First-principles data

| Crystal | Symmetry | Case | Theory | Remark | top zone-centre optical mode [cm^-1] |
|---|---|---|---|---|---|
| Cs2RbFe(CN)6 | P2_1/c | - | r2SCAN | without LO-TO splitting | 2178 |
| weberite-type La3TaO7 | Cmcm | - | r2SCAN | has imaginary modes; without LO-TO splitting | 843 |
| fluorcaphite (SrCa4(PO4)3F) | - | - | r2SCAN | without LO-TO splitting | 1123 |
| Co2NbGe2 | P4/mbm | - | PBEsol | without LO-TO splitting | 293 |
| EuTi2Ir2 | I4/mmm | on the lattice of CaTi2Ir2 | r2SCAN | without LO-TO splitting | 298 |
| Cd2Ge2BiAs3 | C2 | - | PBEsol | without LO-TO splitting | 250 |
| Pr2Ru2O7 pyrochlore | - | - | r2SCAN | without LO-TO splitting | 624 |
| SrCaLa4In2N2 | I4/mmm | +3.6% [110] uniaxial strain, lateral dimensions fixed | r2SCAN | without LO-TO splitting | 378 |